Computed values

Calculations on TaTiGe [P-62m] (same cell size and shape as ZrTiGe) with BLYP (remark: doubtful: the average over energy may be far from the value at the Fermi level itself, and can even change the other way) yield an electronic DOS in a window of about ±0.2 eV centered on the Fermi energy of 0.881 states/eV per atom.
With r2SCAN meta-GGA, we obtain for Sc2ZnAl [Fm-3m] an electronic DOS in a window of about ±0.2 eV centered on the Fermi energy of 0.570 states/eV per atom, an average Fermi velocity of 3.800 10⁵ m/s, an unscreened plasma energy averaged over polarisation directions of 3.582 eV and a ⟨ρλ⟩ (orientational average) of 16.29 10⁻¹⁶ Ω m².
Calculations on ZrNi2Ge [P63/mmc] (under biaxial strain of +2.4% in the (0001) plane) with DFT (PBEsol) yield an electronic DOS in a window of about ±0.2 eV centered on the Fermi energy of 0.651 states/eV per atom, a ΔE vs. the undeformed cell of 17.25 meV per atom and an average in-plane stress (tensile positive) of 8.072 GPa.
With DFT (PBEsol), we obtain for YPt2Sn [P63/mmc] an electronic DOS in a window of about ±0.2 eV centered on the Fermi energy of 0.441 states/eV per atom.
With HISS, we obtain for the (100) Ti3Ga surface [Pmmn] (9.2 Å slab) an electronic DOS in a window of about ±0.2 eV centered on the Fermi energy of 0.532 states/eV per atom.
Calculations on vanadium trialuminide [Pm-3m] (under 12 GPa pressure) with r2SCAN meta-GGA yield an electronic DOS in a window of about ±0.2 eV centered on the Fermi energy of 0.575 states/eV per atom and an average Fermi velocity of 4.476 10⁵ m/s.
With r2SCAN meta-GGA, we obtain for Ta3Re4Si [Pmmm] (same cell size and shape as V3Re4Si) an electronic DOS in a window of about ±0.2 eV centered on the Fermi energy of 0.430 states/eV per atom.
With DFT (PBEsol), we obtain for Y2Li2In [P4/mbm] (remark: doubtful) an electronic DOS in a window of about ±0.2 eV centered on the Fermi energy of 1.048 states/eV per atom.
With r2SCAN+rVV10, we obtain for MoPt2-type VNi2 (strained +4.5% in shear between [010] and [100]) an electronic DOS in a window of about ±0.2 eV centered on the Fermi energy of 0.807 states/eV per atom, an average Fermi velocity of 3.666 10⁵ m/s, a ΔE vs. the undeformed cell of 10.36 meV per atom and a shear stress σs of 6.686 GPa.
Calculations on HfWC [P31m] with HSE06 hybrid DFT yield an electronic DOS in a window of about ±0.2 eV centered on the Fermi energy of 0.303 states/eV per atom.
Calculations on Mn2Ga3 [P-3m1] with v2-sregTM yield an electronic DOS in a window of about ±0.2 eV centered on the Fermi energy of 0.741 states/eV per atom, a spin polarization near the Fermi level of 18.11 % and a maximum local spin moment of 1.939 Bohr magnetons.
With optB88-vdW, we obtain for Nb3WMo2 [Cm] an electronic DOS in a window of about ±0.2 eV centered on the Fermi energy of 0.557 states/eV per atom.
Calculations on CoNiCu2 [R3m] with HISS (remark: doubtful: the cells may be in different spin or electronic states, so their differences needn't come from the stated change) yield an electronic DOS in a window of about ±0.2 eV centered on the Fermi energy of 0.218 states/eV per atom, a spin polarization near the Fermi level of -7.89 % and a maximum local spin moment of 1.808 Bohr magnetons.
Calculations on WHf2S2Se4 [C2] with HSE06 hybrid DFT yield an electronic DOS in a window of about ±0.2 eV centered on the Fermi energy of 0.510 states/eV per atom.
Calculations on IrN2 [Pnnm] with HSE06 hybrid DFT yield an electronic DOS in a window of about ±0.2 eV centered on the Fermi energy of 0.284 states/eV per atom.
With r2SCAN-L, we obtain for HfTaNb [I4mm] an electronic DOS in a window of about ±0.2 eV centered on the Fermi energy of 1.367 states/eV per atom and an average Fermi velocity of 3.668 10⁵ m/s.
Calculations on a (001) film of YbPdZn (about 8 Å thick) with DFT (PBEsol) (remark: doubtful) yield an electronic DOS in a window of about ±0.2 eV centered on the Fermi energy of 2.548 states/eV per atom.
With HSE06 hybrid DFT, we obtain for the (100) BaZnInGa2 surface [Imm2] (11.3 Å slab) (remark: doubtful) an electronic DOS in a window of about ±0.2 eV centered on the Fermi energy of 0.363 states/eV per atom.
With r2SCAN+rVV10, we obtain for Fe5WSi4 [P4/mmm] an electronic DOS in a window of about ±0.2 eV centered on the Fermi energy of 0.250 states/eV per atom.
Calculations on InBi [P4/nmm] with r2SCAN+rVV10 yield an electronic DOS in a window of about ±0.2 eV centered on the Fermi energy of 0.246 states/eV per atom.
Calculations on MgRh5 [P-62m] with vdW-DF3-opt1 yield an electronic DOS in a window of about ±0.2 eV centered on the Fermi energy of 1.231 states/eV per atom.
With HSE06 hybrid DFT, we obtain for the (010) Co6GaAl5 surface [Cmmm] (18.0 Å slab) an electronic DOS in a window of about ±0.2 eV centered on the Fermi energy of 0.218 states/eV per atom.
Calculations on TaNb2Mo5 [I4/mmm] (under biaxial strain of -1.5% in the (001) plane, other dimensions fixed) with DFT (PBEsol) yield an electronic DOS in a window of about ±0.2 eV centered on the Fermi energy of 0.521 states/eV per atom, a ΔE vs. the undeformed cell of 13.44 meV per atom and an average in-plane stress (tensile positive) of -9.278 GPa.
With r2SCAN meta-GGA, we obtain for Cu3Sn [P63/mmc] (under biaxial strain of +3% in the (11-20) plane) an electronic DOS in a window of about ±0.2 eV centered on the Fermi energy of 0.273 states/eV per atom, a ΔE vs. the undeformed cell of 10.69 meV per atom and an average in-plane stress (tensile positive) of 4.295 GPa.